Simulation summary

PbNb2O6 in C2/c | r²SCAN with spin-orbit coupling | VBM spin splitting (r2SCAN) 0.000 meV | r2SCAN Rashba coefficient α_R at the valence band maximum 0.00 eV Å | spin splitting at the bottom of the conduction band with the r2SCAN meta-GGA 0.000 meV | r2SCAN Rashba coefficient α_R at the CBM 0.00 eV Å | valence-band-edge valley splitting calculated with r²SCAN 0.000 meV
Na3LaSb2 in P2_1/m, monoclinic | r²SCAN with spin-orbit coupling | VBM spin splitting (r2SCAN) 0.000 meV | r2SCAN Rashba coefficient α_R at the valence band maximum 0.00 eV Å | spin splitting at the bottom of the conduction band with the r2SCAN meta-GGA 0.000 meV | r2SCAN Rashba coefficient α_R at the CBM 0.00 eV Å | valence-band-edge valley splitting calculated with r²SCAN 0.000 meV
TlPb2Br5 (thallium dilead pentabromide) in I4/mcm, tetragonal | r²SCAN with spin-orbit coupling | VBM spin splitting (r2SCAN) 0.000 meV | r2SCAN Rashba coefficient α_R at the valence band maximum 0.00 eV Å | spin splitting at the bottom of the conduction band with the r2SCAN meta-GGA 0.000 meV | r2SCAN Rashba coefficient α_R at the CBM 0.00 eV Å | valence-band-edge valley splitting calculated with r²SCAN 0.000 meV
NaZnAs in Pnma, orthorhombic | r²SCAN with spin-orbit coupling | VBM spin splitting (r2SCAN) 0.000 meV | r2SCAN Rashba coefficient α_R at the valence band maximum 0.00 eV Å | spin splitting at the bottom of the conduction band with the r2SCAN meta-GGA 0.000 meV | r2SCAN Rashba coefficient α_R at the CBM 0.00 eV Å | valence-band-edge valley splitting calculated with r²SCAN 0.000 meV
Ga7Ge2Sb9H2 in Amm2, orthorhombic | r²SCAN with spin-orbit coupling | VBM spin splitting (r2SCAN) 7 meV | r2SCAN Rashba coefficient α_R at the valence band maximum 0.62 eV Å | uniaxial share of the spin texture around the valence band maximum, calculated with r2SCAN 99 % | r²SCAN-calculated overall uniaxial share of spin polarisation at the valence band edge 99 % | spin splitting at the bottom of the conduction band with the r2SCAN meta-GGA 9 meV
CaMgSi (calcium magnesium silicide) in Pnma, orthorhombic | r²SCAN with spin-orbit coupling | VBM spin splitting (r2SCAN) 0.000 meV | r2SCAN Rashba coefficient α_R at the valence band maximum 0.00 eV Å | spin splitting at the bottom of the conduction band with the r2SCAN meta-GGA 0.000 meV | r2SCAN Rashba coefficient α_R at the CBM 0.00 eV Å | valence-band-edge valley splitting calculated with r²SCAN 0.000 meV
TaNS in Pmmn | r²SCAN with spin-orbit coupling | VBM spin splitting (r2SCAN) 0.000 meV | r2SCAN Rashba coefficient α_R at the valence band maximum 0.00 eV Å | spin splitting at the bottom of the conduction band with the r2SCAN meta-GGA 0.000 meV | r2SCAN Rashba coefficient α_R at the CBM 0.00 eV Å | valence-band-edge valley splitting calculated with r²SCAN 0.000 meV
Li3LaSbAs in P2/m, monoclinic | r²SCAN with spin-orbit coupling | VBM spin splitting (r2SCAN) 0.000 meV | r2SCAN Rashba coefficient α_R at the valence band maximum 0.00 eV Å | spin splitting at the bottom of the conduction band with the r2SCAN meta-GGA 0.000 meV | r2SCAN Rashba coefficient α_R at the CBM 0.00 eV Å | valence-band-edge valley splitting calculated with r²SCAN 0.000 meV
CsAs4O6I in P6/mmm | r²SCAN with spin-orbit coupling | VBM spin splitting (r2SCAN) 0.000 meV | r2SCAN Rashba coefficient α_R at the valence band maximum 0.00 eV Å | spin splitting at the bottom of the conduction band with the r2SCAN meta-GGA 0.000 meV | r2SCAN Rashba coefficient α_R at the CBM 0.00 eV Å
CuNbCl6 in R3, rhombohedral | r²SCAN with spin-orbit coupling | VBM spin splitting (r2SCAN) 6 meV | r2SCAN Rashba coefficient α_R at the valence band maximum 0.05 eV Å | uniaxial share of the spin texture around the valence band maximum, calculated with r2SCAN 100 % | r²SCAN-calculated overall uniaxial share of spin polarisation at the valence band edge 97 % | spin splitting at the bottom of the conduction band with the r2SCAN meta-GGA 11 meV
ScSeBr in Pmmn, orthorhombic | r²SCAN with spin-orbit coupling | VBM spin splitting (r2SCAN) 0.000 meV | r2SCAN Rashba coefficient α_R at the valence band maximum 0.00 eV Å | spin splitting at the bottom of the conduction band with the r2SCAN meta-GGA 0.000 meV | r2SCAN Rashba coefficient α_R at the CBM 0.00 eV Å | valence-band-edge valley splitting calculated with r²SCAN 0.000 meV
Ba3O2(CN2) in P-3m1, trigonal | r²SCAN with spin-orbit coupling | VBM spin splitting (r2SCAN) 0.000 meV | r2SCAN Rashba coefficient α_R at the valence band maximum 0.00 eV Å | spin splitting at the bottom of the conduction band with the r2SCAN meta-GGA 0.000 meV | r2SCAN Rashba coefficient α_R at the CBM 0.00 eV Å | valence-band-edge valley splitting calculated with r²SCAN 0.000 meV
Sr2TaN3 in Cmc2_1, orthorhombic | r²SCAN with spin-orbit coupling | VBM spin splitting (r2SCAN) 31 meV | spin splitting at the bottom of the conduction band with the r2SCAN meta-GGA 0.000 meV | r2SCAN Rashba coefficient α_R at the CBM 0.03 eV Å | valence-band-edge valley splitting calculated with r²SCAN 31 meV
AgSiF5 in I-4, tetragonal | r²SCAN with spin-orbit coupling | VBM spin splitting (r2SCAN) 0.000 meV | spin splitting at the bottom of the conduction band with the r2SCAN meta-GGA 0.000 meV | r2SCAN Rashba coefficient α_R at the CBM 0.00 eV Å | valence-band-edge valley splitting calculated with r²SCAN 0.000 meV
Ru3GaSiP in P2_12_12_1, orthorhombic | r²SCAN with spin-orbit coupling | VBM spin splitting (r2SCAN) 3 meV | r2SCAN Rashba coefficient α_R at the valence band maximum 0.12 eV Å | uniaxial share of the spin texture around the valence band maximum, calculated with r2SCAN 100 % | r²SCAN-calculated overall uniaxial share of spin polarisation at the valence band edge 100 % | spin splitting at the bottom of the conduction band with the r2SCAN meta-GGA 43 meV
ZrTe2Br2 in C2/m | r²SCAN with spin-orbit coupling | VBM spin splitting (r2SCAN) 0.000 meV | r2SCAN Rashba coefficient α_R at the valence band maximum 0.00 eV Å | spin splitting at the bottom of the conduction band with the r2SCAN meta-GGA 0.000 meV | r2SCAN Rashba coefficient α_R at the CBM 0.00 eV Å | valence-band-edge valley splitting calculated with r²SCAN 0.000 meV
LiZrPdTl in F-43m, cubic | r²SCAN with spin-orbit coupling | VBM spin splitting (r2SCAN) 12 meV | spin splitting at the bottom of the conduction band with the r2SCAN meta-GGA 21 meV | r2SCAN Rashba coefficient α_R at the CBM 0.38 eV Å | single-axis share of the spin texture at the conduction band minimum in r²SCAN 50 % | overall single-axis fraction of the CBM spin texture (r2SCAN) 33 %
RbICl2 (rubidium dichloroiodate) in R-3m, rhombohedral | r²SCAN with spin-orbit coupling | VBM spin splitting (r2SCAN) 0.000 meV | r2SCAN Rashba coefficient α_R at the valence band maximum 0.00 eV Å | spin splitting at the bottom of the conduction band with the r2SCAN meta-GGA 0.000 meV | r2SCAN Rashba coefficient α_R at the CBM 0.00 eV Å | valence-band-edge valley splitting calculated with r²SCAN 0.000 meV
TlInS2 (thallium indium sulfide) in P6_3/mmc, hexagonal | r²SCAN with spin-orbit coupling | VBM spin splitting (r2SCAN) 0.000 meV | r2SCAN Rashba coefficient α_R at the valence band maximum 0.00 eV Å | spin splitting at the bottom of the conduction band with the r2SCAN meta-GGA 0.000 meV | r2SCAN Rashba coefficient α_R at the CBM 0.00 eV Å | valence-band-edge valley splitting calculated with r²SCAN 0.000 meV
SbBr3 (antimony(III) bromide) in P6_3/mmc, hexagonal | r²SCAN with spin-orbit coupling | VBM spin splitting (r2SCAN) 0.000 meV | r2SCAN Rashba coefficient α_R at the valence band maximum 0.00 eV Å | spin splitting at the bottom of the conduction band with the r2SCAN meta-GGA 0.000 meV | r2SCAN Rashba coefficient α_R at the CBM 0.00 eV Å | valence-band-edge valley splitting calculated with r²SCAN 0.000 meV
2H-tungsten(IV) selenide | r²SCAN with spin-orbit coupling | VBM spin splitting (r2SCAN) 0.000 meV | r2SCAN Rashba coefficient α_R at the valence band maximum 0.00 eV Å | spin splitting at the bottom of the conduction band with the r2SCAN meta-GGA 0.000 meV | r2SCAN Rashba coefficient α_R at the CBM 0.00 eV Å | valence-band-edge valley splitting calculated with r²SCAN 0.000 meV
OsAsP in Pmn2_1, orthorhombic | r²SCAN with spin-orbit coupling | VBM spin splitting (r2SCAN) 10 meV | spin splitting at the bottom of the conduction band with the r2SCAN meta-GGA 28 meV | valence-band-edge valley splitting calculated with r²SCAN 10 meV
bismuthinite (Bi2S3) in Pnma | r²SCAN with spin-orbit coupling | VBM spin splitting (r2SCAN) 0.000 meV | r2SCAN Rashba coefficient α_R at the valence band maximum 0.00 eV Å | spin splitting at the bottom of the conduction band with the r2SCAN meta-GGA 0.000 meV | r2SCAN Rashba coefficient α_R at the CBM 0.00 eV Å | valence-band-edge valley splitting calculated with r²SCAN 0.000 meV
BiI2Cl in Immm | r²SCAN with spin-orbit coupling | VBM spin splitting (r2SCAN) 0.000 meV | r2SCAN Rashba coefficient α_R at the valence band maximum 0.00 eV Å | spin splitting at the bottom of the conduction band with the r2SCAN meta-GGA 0.000 meV | r2SCAN Rashba coefficient α_R at the CBM 0.00 eV Å | valence-band-edge valley splitting calculated with r²SCAN 0.000 meV
MgAl2Te2S2 in R-3m, rhombohedral | r²SCAN with spin-orbit coupling | VBM spin splitting (r2SCAN) 0.000 meV | r2SCAN Rashba coefficient α_R at the valence band maximum 0.00 eV Å | spin splitting at the bottom of the conduction band with the r2SCAN meta-GGA 0.000 meV | r2SCAN Rashba coefficient α_R at the CBM 0.00 eV Å | valence-band-edge valley splitting calculated with r²SCAN 0.000 meV
AgSnSbSe3 in Pmn2_1, orthorhombic | r²SCAN with spin-orbit coupling | VBM spin splitting (r2SCAN) 0.000 meV | r2SCAN Rashba coefficient α_R at the valence band maximum 0.05 eV Å | spin splitting at the bottom of the conduction band with the r2SCAN meta-GGA 91 meV | r2SCAN Rashba coefficient α_R at the CBM 0.38 eV Å | single-axis share of the spin texture at the conduction band minimum in r²SCAN 71 %
In2SbAs in I-42d | r²SCAN with spin-orbit coupling | VBM spin splitting (r2SCAN) 0.000 meV | r2SCAN Rashba coefficient α_R at the valence band maximum 0.06 eV Å | uniaxial share of the spin texture around the valence band maximum, calculated with r2SCAN 50 % | r²SCAN-calculated overall uniaxial share of spin polarisation at the valence band edge 50 % | spin splitting at the bottom of the conduction band with the r2SCAN meta-GGA 0.000 meV
PtSe in P4_2/mmc, tetragonal | r²SCAN with spin-orbit coupling | VBM spin splitting (r2SCAN) 0.000 meV | r2SCAN Rashba coefficient α_R at the valence band maximum 0.00 eV Å | spin splitting at the bottom of the conduction band with the r2SCAN meta-GGA 0.000 meV | r2SCAN Rashba coefficient α_R at the CBM 0.00 eV Å | valence-band-edge valley splitting calculated with r²SCAN 0.000 meV